With hybrid DFT (HSE06), we obtain for dolomite-type MgCd(CO3)2 (R-3) a cell volume V (hexagonal axes, 30 atoms) of 311.7 Å³. With r2SCAN+rVV10, we obtain for copper mercury gallium telluride (CuHg2GaTe4) (I-42m, no. 121) a cell volume V (Z = 2) of 489.8 Å³ and a volume per atom of 30.61 Å³. With DFT (PBEsol), we obtain for YIrGa intermetallic (Pnma, no. 62) a cell volume V of 222.5 Å³ and a number of atoms in the cell of 12. Calculations on In2Al2N3P (Cm) with hybrid DFT (HSE06) yield a cell volume V (16 atoms) of 240.1 Å³. With r2SCAN+rVV10, we obtain for Ba6N3IBr2 (P-3m1, no. 164) a cell volume V (12 atoms) of 355.3 Å³ and a volume per atom of 29.61 Å³. Calculations on ZrTiTa12W2 intermetallic (Fm-3, no. 202) with PET-MAD-S 1.6 (machine-learned potential) yield a cell volume V of 1164 Å³ and a number of formula units Z of 4. Calculations on RbGaSeTe (Fmmm) with MACE-MPA-0 (machine-learned potential) yield a cell volume V of 1075 Å³, a number of formula units Z of 8 and a volume per atom of 33.59 Å³. With DFT (PBEsol), we obtain for magnesium cadmium sulfide (MgCdS2) (I-42d, no. 122) a cell volume V of 377.1 Å³ and a number of atoms in the cell of 16. Calculations on manganese cobalt boride (Mn2CoB2) (Cmmm, no. 65) with hybrid DFT (HSE06) yield a cell volume V (10 atoms) of 97.19 Å³. With PET-OMat-S (machine-learned potential), we obtain for LiSr2NS (P4/mmm) a cell volume V of 105.1 Å³ and a number of atoms in the cell of 5. Calculations on SnGe5N8 (R-3m, no. 166) with DFT (PBE) yield a cell volume V (hexagonal axes) of 469.2 Å³ and a number of atoms in the cell of 42. Calculations on Bi10Ge4O23 (P1, no. 1) with DFT (r2SCAN) yield a cell volume V (Z = 1) of 569.8 Å³. Calculations on Ga5P3Sb2 (Imm2) with DFT (PBEsol) yield a cell volume V of 462.9 Å³ and a number of atoms in the cell of 20. With DFT (r2SCAN), we obtain for molybdenum ruthenium silicide (MoRuSi) (Pnma, no. 62) a cell volume V of 167.2 Å³ and a number of formula units Z of 4. With r2SCAN+U, we obtain for potassium cerium titanium oxide (KCeTiO4) (P4/nmm, no. 129) a cell volume V (Z = 2) of 196.8 Å³. Calculations on Sc3O4I (Cmcm, no. 63) with DFT (r2SCAN) yield a cell volume V (32 atoms) of 468.8 Å³.